First-principles data

## delafossite silver indium oxide (#166)
r²SCAN+rVV10 results
density: 7.25 g/cm³
E_hull (compound itself excluded from the hull): -21 meV/atom
cohesive energy: 4.15 eV/atom

## Ca3BN3 (#123)
HSE06 results
calculated lowest direct bandgap: 1.34 eV

## KNaTl2Se4 (#97)
r²SCAN, of the electrons alone, at long wavelengths results
birefringence: 0.625
optical refractive index: 2.740

## CaCu4Mn3O12 (Im-3)
r²SCAN results
density: 5.60 g/cm³
E_hull (compound itself excluded from the hull): 204 meV/atom
cohesive energy: 4.45 eV/atom
total DOS at the Fermi energy: 0.47 per eV per atom

## tin monoxide (#14), start: r²SCAN
derived from G₀W₀@r²SCAN results
calculated G0W0 bandgap mismatch relative to a target of 2.3 eV: 0.00 eV

## MgPtB2O6 (#148), temperature: 300, grain: 20
Boltzmann equation in PET-MAD (on a structure that the potential relaxed and DFT didn't) results
mean lattice thermal conductivity κ_L at 300 K (BTE, machine learning potential): 23.20 W/m-K
largest principal value of the lattice thermal conductivity tensor at 300 K (machine learning interatomic potential, phonon BTE): 28.20 W/m-K
min. principal κ_L (300 K, BTE, MLIP): 13 W/m-K
κ_ph anisotropy ratio (max/min, 300 K, MLFF + BTE): 2.17
mean phonon thermal conductivity κ_ph at 300 K for isotopically pure material (Boltzmann transport, machine-learned force field): 23.70 W/m-K
average phonon broadening relative to mode frequency at 300 K from the BTE with a machine-learning force field: 0.7 %

## zincblende cadmium sulfide
G0W0 with the Wannier-Mott model (from r²SCAN) results
energy of the lowest-lying direct excitonic state at the G₀W₀+BSE level: 2.31 eV

## Ru2CuAl (#119)
r²SCAN results
single-crystal elastic constant C13: 213.2 GPa
single-crystal elastic constant C33: 274.8 GPa
single-crystal elastic constant C44: 112.6 GPa
free-carrier plasma energy averaged over all directions: 4.102 eV
Drude plasma frequency for light polarized in the basal plane: 4.233 eV
ω_p ∥ c: 3.825 eV